Simulation summary

Crystal, Space group, Theory, Highest thickness-shear piezoelectric coupling K² [%], "Largest thin-film piezoelectric coefficient e31,f [C/m²]", Energy-harvesting figure of merit FOM_max [GPa]
ordered CuTe0.5S1.5, Cc, r2SCAN, 5.3, 0.48, 1.8